Computed values

According to HSE12, the (11-20) surface plane of rhombohedral magnesium hexafluorostannate (R-3) (8.0 Å thick layer) (remark: doubtful: it includes the strain energy of another functional's geometry) has a surface energy of 0.75 J/m².

At the r2SCAN level, the (21-30) surface of Pd7B3 (P63mc) shows a surface energy of 1.64 J/m².

According to r2SCAN, the (101) surface plane of tetragonal LiCa2FeN2 (P4_2/mnm) has a surface energy of 1.00 J/m².

At the r2SCAN level, the (20-21) surface of UB2 (P6/mmm) shows a surface energy of 2.76 J/m².